monoclinic ordered Hf₂.₅Zr₀.₅N₂ (C2/m) was studied in r2SCAN, where its surface energy γ of the lowest-energy face in its most stable termination at the nitrogen-rich limit equals 1.69 J m-2. La4CBiSb (Cmcm) was studied in r2SCAN+rVV10, where its Fermi-level DOS projected onto Sb 5p orbitals (per eV per Sb atom) equals 0.087. Within Stillinger-Weber (force field), trigonal Cd₆S₅Se (P3m1) is found to have a lowest zone-centre optic mode frequency (negative when imaginary) of 42.46 cm^-1. Within r2SCAN, tetragonal LaRhPtAl₂ (P4/nmm) is found to have a V_zz at the La nucleus of 1.59 ×10²¹ V/m², an EFG asymmetry (La) of 0.00, an abs(C_Q) for La of 7.90 MHz, a highest La NQR frequency of 1.69 MHz, a V_zz at the Rh nucleus of 11.5 ×10²¹ V/m² and an EFG asymmetry (Rh) of 0.00. Ga4Al2PAs5 (R3) was studied in r2SCAN, where its E_f equals -0.51 eV atom⁻¹. Within r2SCAN+rVV10, orthorhombic YTe₃ (Cmcm) is found to have a volume of 30.1 Å^3/atom. Within HSE06 + SOC, the junction between ZnO and Mg₀.₁₈₇₅Zn₀.₈₁₂₅O, (0001) orientation, at the in-plane lattice constant of GaN (remark: this method failed a lab check: barrier for holes) is found to have a valence band offset of ZnO with respect to Mg₀.₁₈₇₅Zn₀.₈₁₂₅O of 0.137 eV. Within r2SCAN+U, layered Li₂MnO₃ (C2/m) (at T = 600 K) is found to have a median free path of the heat carriers of 11 nm, a median v_g (heat carriers) of 5.0 km s⁻¹ and a κ-weighted median phonon relaxation time of 1.9 ps.